r²SCAN with HSE06 band edges predicts that a Ru/ZnSe(001) Schottky contact (remark: this method failed a lab check: a barrier's change between two contacts on one III–V crystal; this method failed a lab check: a barrier's change between two nitrides or other such compounds on Si or Ge) has an electron barrier of 1.56 eV and a hole barrier of 0.728 eV.
r²SCAN gives InTi5 (P-62m, no. 189) a lattice constant a of 5.099 Å, a lattice constant c of 4.757 Å, a density of 5.489 g/cm³, a mean distance to the nearest neighbour of 2.914 Å and a shortest distance between two atoms of 2.904 Å.
r²SCAN+rVV10 predicts that SiSeS (P21/c) has an elastic constant (C46) of -7.3 GPa.
r²SCAN+rVV10 gives the stannic fluoride(0 0 1) surface (I4/mmm, no. 139) (half a plane of F termination above SnF2) a surface energy of 0.29 J/m2.
r²SCAN+rVV10 with HSE06 band edges gives a NiSi(001) contact on SrIn2O4(001) (remark: this method failed a lab check: a barrier's change between two metals on one substrate) an electron barrier of 0.317 eV and a hole barrier of 3.17 eV.
r²SCAN+rVV10 shifted to the HSE06 gap gives ordered AgIn0.5Al0.5Te2 (I-4, no. 82) a refractive index at 589 nm (across c) of 3.37 and a refractive index at 589 nm (along c) of 3.36.
r²SCAN predicts that SrAgIn11 (C2/m) has a states at the Fermi level of 0.37 per eV per atom.
PET-OMat-S (machine-learned potential) gives NiRu2W (P4/mmm, no. 123) a lowest optical phonon at the zone centre (negative if imaginary) of 104.6 cm⁻¹.
r²SCAN+rVV10 gives C14H14ClN3O (P-1, no. 2) an energy above hull of 205 meV/atom, a cohesive energy of 4.95 eV/atom and a density of 1.39 g/cm³.
HSE06 gives C5H4NBr3 (C2/m, no. 12) a calculated least direct gap of 3.30 eV and a calculated band gap with spin-orbit coupling of 3.18 eV.
r²SCAN gives double perovskite Cs2F6NaSc an isochoric specific heat at 298 K of 0.502 J/(g K).
r²SCAN predicts that Ag3AuSr3 (C2/m, no. 12) has a calculated band gap of 0.00 eV.
r²SCAN predicts that In substituting for Rh in Sr3RhN3 (P63/m) (1 in 4) has a lattice constant a of 7.702 Å, a lattice constant c of 5.343 Å, a mean distance from the doped site to its 3 nearest neighbours of 2.103 Å and a change in volume per atom of 1.833 %.
r²SCAN gives ferric antimonate (C2, no. 5) (remark: doubtful: it includes the strain energy of another functional's geometry) a formation energy of -1.30 eV/atom.
HSE06 predicts that F8N4P4 (P2_1/c, no. 14) has a calculated band gap of 7.11 eV.
r²SCAN gives MgO6PtTe (P-31c, no. 163) (at 600 K) a lattice thermal conductivity of 7.7 W/(m K), an isotopically pure lattice thermal conductivity of 7.8 W/(m K), a lattice thermal conductivity in 100 nm grains of 5.7 W/(m K), a lattice thermal diffusivity of 2.3 mm²/s, an isochoric heat capacity of 3.32 MJ/(m³ K) and a heat capacity weighted anharmonic linewidth percent of frequency of 2.1.
r²SCAN gives RhCuO3 (C2/m) (on the lattice of CoCuO3) a mean distance to the nearest neighbour of 1.858 Å and a mean distance from the Rh site to its 6 nearest neighbours of 1.929 Å.
r²SCAN+rVV10 predicts that the olivine-type Mg2Se4Sn(1 2 1) surface (Se (out of 3 Se) termination above 2 Se (out of 3 Se) and Se) has a surface energy of 0.53 J/m2.
GGA-PBEsol gives the (110) surface of CdSnSb2 (I-42d) (13.8 Å film) a surface ionization energy of 4.57 eV.
HSE06 predicts that Nb2S2Se4W (P3m1, no. 156) has an electron mass in the lightest direction of 1.2 m_e, an electron density of states mass of 2.0 m_e, an effective density of conduction states at 300 K of 7e+19 per cm³, a hole mass of 0.77 m_e, a hole mass in the lightest direction of 0.71 m_e and a hole mass in the heaviest direction of 0.80 m_e.
r²SCAN+U+rVV10 gives Cl8CrKSn2 (P-1, no. 2) a mean Bader basin volume (K) of 22.2 Å³, a mean Bader basin volume (Cr) of 9.1 Å³, a mean Bader basin volume (Sn) of 23.8 Å³ and a mean Bader basin volume (Cl) of 29.6 Å³.
r²SCAN+rVV10 predicts that AgBi2In3 (Cmcm, no. 63) has a calculated band gap with spin-orbit coupling of 0.00 eV.
r²SCAN+rVV10 predicts that Im-3m Ta(110) on F-43m NiMnSb(110) has a work of separation of 3.53 J/m², a shortest distance across of 2.56 Å and a contact potential of 0.31 eV.
r²SCAN+rVV10 with HSE06 band edges predicts that a tetragonal MoO2(100) contact on Mg2NF(101), lattice match 2 (remark: this method failed a lab check: a barrier's change between two metals on one substrate) has an electron barrier of 2.99 eV and a hole barrier of 0.679 eV.
rVV10 predicts that Cl6Li2Ti (R-3, no. 148) has a formation energy of -1.90 eV/atom.
r²SCAN gives PuPd (Pnma) a permittivity at 633 nm (ε1) of -0.99 and a permittivity at 633 nm (ε2) of 19.
r²SCAN gives BaF20Nb6Sr2 (P2_1/m, no. 11) a density of 4.48 g/cm³, an energy above competing phases of 59 meV/atom and a cohesive energy of 5.43 eV/atom.
HSE06 gives interstitial N in Mg2PN3 (Cmc21) a transition level above valence band (0/-1) of 2.06 eV, a transition level below conduction band (0/-1) of 3.00 eV, a transition level above valence band (-1/-3) of 4.45 eV and a transition level below conduction band (-1/-3) of 0.61 eV.
RPA@r²SCAN predicts that γ-magnesium orthogermanate has a formation energy of -2.65 eV/atom.
r²SCAN + SOC predicts that electrons in potassium calcium fluorocarbonate (P-6m2, no. 187) has a Seebeck coefficient at 600 K (doping 1e+18 per cm³) of -521 μV/K, a Seebeck coefficient at 600 K (doping 1e+19 per cm³) of -325 μV/K and a Seebeck coefficient at 600 K (doping 1e+20 per cm³) of -144 μV/K.
GGA-PBEsol gives IrSnTe4 (C2/m, no. 12) (+4.5% uniaxial strain along [001], other dimensions held) a lowest optical phonon at the zone centre (negative if imaginary) of 57.92 cm⁻¹.
r²SCAN with HSE06's shift predicts that melt-quenched amorphous As–Se–S (36 at.% As, 31 at.% Se and 33 at.% S) (remark: a learned potential made the glass) has a refractive index at 1550 nm of 2.633.